Computed values

compound & space group & theory & remark & result \\
\hline
La$_{3}$BaSbTe$_{3}$ & P6$_{3}$mc, No. 186 & r2SCAN+rVV10 & - & crystal density 6.06 g/cm^3; ΔE vs. competing phases 44 meV per atom; E$_{coh}$ 4.96 eV/atom; density of states at the Fermi energy 0.47 per eV per atom \\
Co$_{3}$MnNb$_{2}$ & P6$_{3}$/mmc, No. 194 & DFT (r2SCAN) & - & crystal density 8.75 g/cm^3 \\
VCo$_{2}$Si$_{2}$ & I4/mmm, No. 139 & DFT (r2SCAN) & - & crystal density 6.168 g/cm^3; mean nearest-neighbour distance 2.299 Å; length of lattice vector a 3.541 Å; c-axis lattice parameter 9.664 Å; average of the 16 shortest interatomic distances from the V site 2.871 Å \\
cobalt-phosphorus glass (87 at.% Co and 13 at.% P) & - & DFT (r2SCAN) & a learned potential made the glass & volumetric mass density 8.41 g/cm^3 \\
AlS & R3m, No. 160 & r2SCAN+D4 & - & crystal density 2.24 g/cm^3; ΔE vs. competing phases 40 meV per atom \\
amorphous Si-Ta-Y-O (cation ratio Si:Ta:Y = 55:39:6) & - & a learned potential & - & density (d) 4.257 g/cm^3; number density n 64.408 atoms/nm³; mean cation coordination number 4.630 \\
Ta$_{3}$BaO$_{8}$ & P2$_{1}$/m, No. 11 & DFT-PBEsol & - & crystal density 7.428 g/cm^3; mean nearest-neighbour distance 1.921 Å; length of lattice vector a 8.036 Å; lattice constant b 5.866 Å; c-axis lattice parameter 8.208 Å; β (conventional cell) 111.0 deg \\
Mn5Ga & Cmmm & DFT (r2SCAN) & - & crystal density 6.51 g/cm^3; ΔE vs. competing phases 16 meV per atom; E$_{coh}$ 3.26 eV/atom; density of states at the Fermi energy 0.51 per eV per atom \\
Re2C & Pbcn & DFT (r2SCAN) & - & crystal density 17.95 g/cm^3; ΔE vs. competing phases 394 meV per atom; E$_{coh}$ 7.26 eV/atom; density of states at the Fermi energy 0.50 per eV per atom \\
BaTe$_{4}$O$_{9}$ & C2/c, No. 15 & DFT (r2SCAN) & - & crystal density 5.48 g/cm^3; ΔE vs. competing phases -1 meV per atom; E$_{coh}$ 4.07 eV/atom \\
SbAsTe$_{3}$ & Pnma, No. 62 & r2SCAN+D4 & - & crystal density 5.92 g/cm^3; ΔE vs. competing phases 29 meV per atom \\
CaSi$_{2}$Sb & P4/nmm, No. 129 & DFT (r2SCAN) & - & crystal density 3.74 g/cm^3; ΔE vs. competing phases 289 meV per atom; E$_{coh}$ 3.75 eV/atom; density of states at the Fermi energy 0.32 per eV per atom \\